KPb4LaSe6 (I41/amd), temperature: 300 by derived from AMSET without the carriers' screening of phonons (r²SCAN's bands fitted to HSE06's, with spin-orbit coupling), and from the phonons' Boltzmann equation (r²SCAN+rVV10) → peak figure of merit with holes at 600 K for the lattice scaled from 300 K 0.64
Tl3GeTe3 (R-3), temperature: 300 by derived from AMSET without the carriers' screening of phonons (r²SCAN's bands fitted to HSE06's, with spin-orbit coupling), and from the phonons' Boltzmann equation (r²SCAN+rVV10) → peak figure of merit with holes at 600 K for the lattice scaled from 300 K 1.65
monoclinic Sr3Ga2P4 (C2/c) by derived from AMSET without the carriers' screening of phonons (r²SCAN's bands fitted to HSE06's, with spin-orbit coupling), and from the phonons' Boltzmann equation (r²SCAN+rVV10) → peak figure of merit with holes at 600 K for the lattice scaled from 300 K 0.159
monoclinic ordered Mg0.25Cd0.75Sb (Pc), temperature: 300 by derived from AMSET without the carriers' screening of phonons (r²SCAN's bands fitted to HSE06's, with spin-orbit coupling), and from the phonons' Boltzmann equation (r²SCAN+rVV10) → peak figure of merit with holes at 600 K for the lattice scaled from 300 K 0.7